NiSb(PO4)2 (P2_1/m) | r2SCAN+U | bulk elastic modulus 56 GPa
SrPdPt3Ag (R3m) | PBEsol | bulk elastic modulus 151 GPa
HfFe6Al6 (Immm) | r2SCAN | bulk elastic modulus 133 GPa
Y2AsO2 (I4/mmm) | PBEsol | bulk elastic modulus 82 GPa
CaS2O7 (P-1) | r2SCAN | bulk elastic modulus 22 GPa
MgCdGe2P4 (I-4) | PET-MAD-S 1.6 (machine-learned potential) | bulk elastic modulus 68 GPa
HfTaSi (P4/nmm) | HSE06 | bulk elastic modulus 175 GPa
Nb2Mo2C3 (C2/m) | r2SCAN | bulk elastic modulus 229 GPa
Mg3Ti4N2 (P6_3/mmc) | r2SCAN | bulk elastic modulus 101 GPa
Y2Ni2B2CN (P4mm) | r2SCAN | bulk elastic modulus 178 GPa
Hf2GeSb (P6_3/mmc) | r2SCAN | bulk elastic modulus 115 GPa
LaBiO3 (C2/m) | r2SCAN+U | bulk elastic modulus 44 GPa